Simulation summary

crystal; space group; method; result
YScCoRu; #216; DFT-r2SCAN; unit cell volume (16 atoms) 285.6 Å³
AlGa2B2P5; #44; DFT-r2SCAN; cell volume (20 atoms) 330.8 Å³